We ran r2SCAN with spin–orbit coupling on negative charge carriers (e⁻) in monoclinic Cu<sub>2</sub>ZrTeSe<sub>2</sub> (No. 12) (remark: The undoped crystal's own electrons and holes change the coefficient by 10 μV/K or more up to 10¹⁸ per cm³ at 300 K, up to 10¹⁹ at 600 K and up to 10²⁰ at 900 K, and the second set's often at heavier doping and lower temperature too. Those values, of which some even have their sign reversed, hang on the gap, and on giving electrons and holes the same relaxation time. r2SCAN usually makes a gap too narrow. HSE06 gives these bands a gap of 0.57 eV) and found that its largest ratio of power factor to scattering time at 300 K with a thermopower of at least 100 μV/K in magnitude is 5.9 ×10¹⁰ W/(m K² s).
We ran HSE06 with spin–orbit coupling on negative charge carriers (e⁻) in monoclinic Y<sub>3</sub>SbO<sub>3</sub> (No. 12) and found that its peak relaxation-time-normalized power factor at 300 K is 12 ×10¹⁰ W/(m K² s), its peak relaxation-time-normalized power factor at 600 K is 18 ×10¹⁰ W/(m K² s) and its peak relaxation-time-normalized power factor at 900 K is 23 ×10¹⁰ W/(m K² s).
When negative charge carriers (e⁻) in tetragonal Ti<sub>2</sub>FePtSb<sub>2</sub> (No. 122) is calculated with r2SCAN with spin–orbit coupling (remark: The undoped crystal's own electrons and holes change the coefficient by 10 μV/K or more up to 10¹⁹ per cm³ at 900 K, and the second set's often at heavier doping and lower temperature too. Those values hang on the gap, and on giving electrons and holes the same relaxation time. HSE06 gives these bands a gap of 1.55 eV), the peak relaxation-time-normalized power factor at 300 K is 10 ×10¹⁰ W/(m K² s), the peak relaxation-time-normalized power factor at 600 K is 26 ×10¹⁰ W/(m K² s) and the peak relaxation-time-normalized power factor at 900 K is 39 ×10¹⁰ W/(m K² s).
We ran r2SCAN with spin–orbit coupling on negative charge carriers (e⁻) in monoclinic Li<sub>2</sub>Nb<sub>4</sub>O<sub>11</sub> (No. 12) and found that its peak relaxation-time-normalized power factor at 300 K is 8.5 ×10¹⁰ W/(m K² s), its peak relaxation-time-normalized power factor at 600 K is 15 ×10¹⁰ W/(m K² s) and its peak relaxation-time-normalized power factor at 900 K is 19 ×10¹⁰ W/(m K² s).
When holes in triclinic CaBi<sub>6</sub>O<sub>4</sub>(PO<sub>4</sub>)<sub>4</sub> (No. 2) is calculated with HSE06 with spin–orbit coupling (remark: The holes are so heavy that they may hop rather than move in bands, which the calculation assumes), the peak relaxation-time-normalized power factor at 300 K is 8.1 ×10¹⁰ W/(m K² s), the peak relaxation-time-normalized power factor at 600 K is 9.4 ×10¹⁰ W/(m K² s) and the peak relaxation-time-normalized power factor at 900 K is 11 ×10¹⁰ W/(m K² s).
We ran HSE06 with spin–orbit coupling on holes in BaLa2Ti3O10 (Cmcm) and found that its peak relaxation-time-normalized power factor at 300 K is 14 ×10¹⁰ W/(m K² s), its peak relaxation-time-normalized power factor at 600 K is 24 ×10¹⁰ W/(m K² s) and its peak relaxation-time-normalized power factor at 900 K is 29 ×10¹⁰ W/(m K² s).
We ran r2SCAN with spin–orbit coupling on holes in orthorhombic SrSnO3 (Pnma) and found that its peak relaxation-time-normalized power factor at 300 K is 18 ×10¹⁰ W/(m K² s), its peak relaxation-time-normalized power factor at 600 K is 36 ×10¹⁰ W/(m K² s) and its peak relaxation-time-normalized power factor at 900 K is 41 ×10¹⁰ W/(m K² s).
We ran HSE06 with spin–orbit coupling on electrons in Cs4KLiGa2F12 (R-3m) and found that its peak relaxation-time-normalized power factor at 300 K is 2.8 ×10¹⁰ W/(m K² s), its peak relaxation-time-normalized power factor at 600 K is 8.0 ×10¹⁰ W/(m K² s) and its peak relaxation-time-normalized power factor at 900 K is 14 ×10¹⁰ W/(m K² s).
When electrons in gamma-SeO2 (Pmc21) is calculated with r2SCAN with spin–orbit coupling, the peak relaxation-time-normalized power factor at 300 K is 9.5 ×10¹⁰ W/(m K² s), the peak relaxation-time-normalized power factor at 600 K is 19 ×10¹⁰ W/(m K² s) and the peak relaxation-time-normalized power factor at 900 K is 25 ×10¹⁰ W/(m K² s).
When holes in monoclinic YScO<sub>2</sub>Te (No. 11) is calculated with HSE06 with spin–orbit coupling, the peak relaxation-time-normalized power factor at 300 K is 9.2 ×10¹⁰ W/(m K² s), the peak relaxation-time-normalized power factor at 600 K is 23 ×10¹⁰ W/(m K² s) and the peak relaxation-time-normalized power factor at 900 K is 33 ×10¹⁰ W/(m K² s).
We ran r2SCAN with spin–orbit coupling on holes in orthorhombic Ba<sub>2</sub>Sn (No. 62) (remark: The undoped crystal's own electrons and holes change the coefficient by 10 μV/K or more up to 10¹⁹ per cm³ at 600 K and up to 10²⁰ at 900 K, and the second set's often at heavier doping and lower temperature too. Those values, of which some even have their sign reversed, hang on the gap, and on giving electrons and holes the same relaxation time. r2SCAN usually makes a gap too narrow. HSE06 gives these bands a gap of 0.38 eV) and found that its largest ratio of power factor to scattering time at 300 K with a thermopower of at least 100 μV/K in magnitude is 3.7 ×10¹⁰ W/(m K² s).
We ran HSE06 with spin–orbit coupling on electrons in La3WN5 (I4/mcm) and found that its peak relaxation-time-normalized power factor at 300 K is 17 ×10¹⁰ W/(m K² s), its peak relaxation-time-normalized power factor at 600 K is 37 ×10¹⁰ W/(m K² s) and its peak relaxation-time-normalized power factor at 900 K is 47 ×10¹⁰ W/(m K² s).